r2SCAN+rVV10 run on Ca2LaInSe4 (P2/m), at 600 K (remark: These force constants put the top of the spectrum at 230 cm⁻¹, where frozen waves give 243, so the fit is doubtful) finished: median free path (heat carriers) = 7.1 nm, median speed (heat carriers) = 1.7 km/s, median lifetime (heat carriers) = 3.1 ps
r²SCAN run on orthorhombic Ba2VS3F2 (Pnma, no. 62), at 600 K finished: median free path (heat carriers) = 17 nm, median speed (heat carriers) = 2.1 km/s, median lifetime (heat carriers) = 6.0 ps
r²SCAN run on La3ZnAlS7 (P63), at 600 K finished: median free path (heat carriers) = 15 nm, median speed (heat carriers) = 2.3 km/s, median lifetime (heat carriers) = 5.5 ps
r²SCAN run on monoclinic nickel palladium silicide NiPd3Si4 (P21/m, no. 11), at 600 K finished: median free path (heat carriers) = 18 nm, median speed (heat carriers) = 2.9 km/s, median lifetime (heat carriers) = 5.5 ps
r²SCAN run on Th2N2S (P-3m1), at 300 K finished: median free path (heat carriers) = 73 nm, median speed (heat carriers) = 2.3 km/s, median lifetime (heat carriers) = 32 ps
r²SCAN run on tetragonal strontium palladium fluoride SrPdF4 (I4/mcm, no. 140), at 600 K finished: median free path (heat carriers) = 17 nm, median speed (heat carriers) = 2.3 km/s, median lifetime (heat carriers) = 6.5 ps
r²SCAN run on monoclinic strontium zinc phosphide Sr3Zn2P4 (C2/m, no. 12), at 600 K finished: median free path (heat carriers) = 15 nm, median speed (heat carriers) = 2.6 km/s, median lifetime (heat carriers) = 4.8 ps
r²SCAN run on cubic Ti-Au-In compound TiAuIn (F-43m, no. 216), at 600 K finished: median free path (heat carriers) = 70 nm, median speed (heat carriers) = 2.2 km/s, median lifetime (heat carriers) = 28 ps
r²SCAN run on CaGeSiO5 (C2/c), at 300 K finished: median free path (heat carriers) = 31 nm, median speed (heat carriers) = 4.2 km/s, median lifetime (heat carriers) = 6.5 ps
r²SCAN run on defect chalcopyrite MnGa2S4, at 300 K finished: median free path (heat carriers) = 120 nm, median speed (heat carriers) = 2.7 km/s, median lifetime (heat carriers) = 41 ps
r²SCAN run on tetragonal LaZnSbO (P4/nmm, no. 129), at 300 K finished: median free path (heat carriers) = 15 nm, median speed (heat carriers) = 2.0 km/s, median lifetime (heat carriers) = 7.7 ps
r²SCAN run on perovskite NdRhO3, at 300 K finished: median free path (heat carriers) = 31 nm, median speed (heat carriers) = 2.8 km/s, median lifetime (heat carriers) = 11 ps
r²SCAN run on LiScS2 (R-3m), at 300 K finished: median free path (heat carriers) = 14 nm, median speed (heat carriers) = 3.4 km/s, median lifetime (heat carriers) = 4.2 ps
r²SCAN run on orthorhombic calcium aluminum phosphide Ca3AlP3 (Cmce, no. 64), at 300 K finished: median free path (heat carriers) = 36 nm, median speed (heat carriers) = 3.5 km/s, median lifetime (heat carriers) = 9.4 ps
r²SCAN run on CaYbH2Cl2 (P4mm), at 300 K finished: median free path (heat carriers) = 14 nm, median speed (heat carriers) = 2.1 km/s, median lifetime (heat carriers) = 6.8 ps
r2SCAN+rVV10 run on rhombohedral gallium aluminum antimonide Ga4AlSb5 (R3m, no. 160), at 300 K finished: median free path (heat carriers) = 590 nm, median speed (heat carriers) = 2.2 km/s, median lifetime (heat carriers) = 280 ps
r2SCAN+U run on rhombohedral barium nickel oxide Ba6Ni5O15 (R32, no. 155), at 300 K finished: median free path (heat carriers) = 28 nm, median speed (heat carriers) = 2.6 km/s, median lifetime (heat carriers) = 9.8 ps
r²SCAN run on SrVTeO6 (P-31c), at 600 K finished: median free path (heat carriers) = 8.5 nm, median speed (heat carriers) = 3.0 km/s, median lifetime (heat carriers) = 3.0 ps
r²SCAN run on wurtzite GaP (P63mc, no. 186), at 300 K finished: median free path (heat carriers) = 1100 nm, median speed (heat carriers) = 3.2 km/s, median lifetime (heat carriers) = 320 ps
r²SCAN run on tetragonal rhodium niobium oxide RhNbO4 (I41md, no. 109), at 300 K finished: median free path (heat carriers) = 49 nm, median speed (heat carriers) = 3.6 km/s, median lifetime (heat carriers) = 9.9 ps
r2SCAN+rVV10 run on triclinic P2TeO7 (P-1, no. 2), at 600 K finished: median free path (heat carriers) = 2.8 nm, median speed (heat carriers) = 2.4 km/s, median lifetime (heat carriers) = 1.3 ps
r2SCAN+rVV10 run on trigonal bismuth iodide BiI3 (P-31m, no. 162), at 300 K finished: median free path (heat carriers) = 10 nm, median speed (heat carriers) = 0.94 km/s, median lifetime (heat carriers) = 9.6 ps
r2SCAN+U run on cubic cobalt indium oxide CoIn2O4 (Fd-3m, no. 227), at 600 K finished: median free path (heat carriers) = 84 nm, median speed (heat carriers) = 3.0 km/s, median lifetime (heat carriers) = 24 ps
r²SCAN run on tetragonal barium gold oxide Ba5Au2O8 (I4/mmm, no. 139), at 300 K finished: median free path (heat carriers) = 8.9 nm, median speed (heat carriers) = 2.0 km/s, median lifetime (heat carriers) = 5.0 ps